DFT results

RhVTe4 (space group Cm) / r2SCAN+rVV10 (remark: metallic, and in good metals electrons carry most of the heat) / bulk modulus divided by modulus of rigidity: 2.11 / longitudinal speed of sound: 3.01 km s⁻¹ / transverse wave speed cT: 1.62 km s⁻¹ / average speed of sound: 1.81 km s⁻¹ / characteristic Debye temperature Θ: 184 K / minimum lattice thermal conductivity: 0.41 W/(m·K)